Within r2SCAN, rhombohedral CaGeO3 in R-3c, No. 167 is found to have a unit cell volume (hexagonal axes, Z = 6) of 310.8 Å³.
WMoRu5Ir in Amm2 was studied in MS2, where its unit cell volume (16 atoms) equals 221.0 Å³.
Within RPBE, C40 TaSi2 in P6222, No. 180 is found to have a unit cell volume (9 atoms) of 133.7 Å³.
Within PBE, trigonal MoWN2 in P-3m1, No. 164 is found to have a unit cell volume of 40.65 Å³, a number of formula units Z of 1 and a volume per atom of 10.16 Å³.